Calculated properties

When ZrIrSi2 [Cmcm] is calculated with r²SCAN, the L* value is 75, the a* value is 0.00, the b* is -1 and the CIE 1976 a,b chroma is 1.
When CaYRh2Zn [Imm2] is calculated with r²SCAN, the L* value is 75, the a* value is 1, the b* is 4 and the CIE 1976 a,b chroma is 4.
When full-Heusler Co2FeGa is calculated with r²SCAN, the L* value is 86, the a* value is -10, the b* is 12 and the CIE 1976 a,b chroma is 15.
We ran r²SCAN on Hf2Ni5Cu2 [C2/m] and found that its L* value is 81, its a* value is 1, its b* is 6 and its CIE 1976 a,b chroma is 6.
When Ca2Cu4Si3P [P4mm] is calculated with r²SCAN, the L* value is 69, the a* value is 2, the b* is -1 and the CIE 1976 a,b chroma is 2.
We ran r²SCAN on CaNiC2 [Amm2] and found that its L* value is 70, its a* value is -2, its b* is 7 and its CIE 1976 a,b chroma is 7.
We ran r²SCAN on U2OsAl3 [P63/mmc] and found that its L* value is 82, its a* value is -1, its b* is 3 and its CIE 1976 a,b chroma is 3.
We ran r²SCAN on NiCu5Zn6 [Cmmm] and found that its L* value is 87, its a* value is -7, its b* is 29 and its CIE 1976 a,b chroma is 30.
When PdCuAg [Cmcm] is calculated with r²SCAN, the L* value is 80, the a* value is 2, the b* is 2 and the CIE 1976 a,b chroma is 3.
We ran r²SCAN on LaAu2Sn2 [I4/mmm] and found that its L* value is 80, its a* value is 1, its b* is 0.00 and its CIE 1976 a,b chroma is 1.
We ran r²SCAN on Zn2In3Ga9 [Immm] and found that its L* value is 95, its a* value is 0.00, its b* is 0.00 and its CIE 1976 a,b chroma is 0.00.
When ZrIr4Zn2Ge [P4/mmm] is calculated with r²SCAN, the L* value is 75, the a* value is 4, the b* is -5 and the CIE 1976 a,b chroma is 6.
We ran r²SCAN on Y2Ni5Cu5 [Pmmm] and found that its L* value is 82, its a* value is 3, its b* is 3 and its CIE 1976 a,b chroma is 4.
We ran r²SCAN on Mg3Au4Ga [P4/mmm] and found that its L* value is 94, its a* value is -1, its b* is 1 and its CIE 1976 a,b chroma is 1.
When 4H-silver [P63/mmc] is calculated with r²SCAN, the L* value is 98, the a* value is 0.00, the b* is 2 and the CIE 1976 a,b chroma is 2.
When Y3Mg3PdCu2 [P-62m] is calculated with r²SCAN, the L* value is 85, the a* value is -6, the b* is 18 and the CIE 1976 a,b chroma is 19.
We ran r²SCAN on Ca3Pd2Ag3 [P-62m] and found that its L* value is 82, its a* value is -3, its b* is 13 and its CIE 1976 a,b chroma is 13.
When YRh2In [P4/mmm] is calculated with r²SCAN, the L* value is 74, the a* value is 3, the b* is 9 and the CIE 1976 a,b chroma is 9.
We ran r²SCAN on LaNi2Au3 [P6/mmm] and found that its L* value is 81, its a* value is 5, its b* is 1 and its CIE 1976 a,b chroma is 5.
When Rh2Sn3 [P63/mmc] is calculated with r²SCAN, the L* value is 75, the a* value is -1, the b* is -5 and the CIE 1976 a,b chroma is 5.
We ran r²SCAN on Y3Pd2Cu [P21/m] and found that its L* value is 77, its a* value is 0.00, its b* is 10 and its CIE 1976 a,b chroma is 10.
When LaCoRh2B [P4/mmm] is calculated with r²SCAN, the L* value is 79, the a* value is -2, the b* is 6 and the CIE 1976 a,b chroma is 6.
We ran r2SCAN+rVV10 on Sr2NiSb2 [C2/m] and found that its L* value is 70, its a* value is -1, its b* is 12 and its CIE 1976 a,b chroma is 12.
When Mg2NiAg [P4/mmm] is calculated with r²SCAN, the L* value is 80, the a* value is 5, the b* is -9 and the CIE 1976 a,b chroma is 10.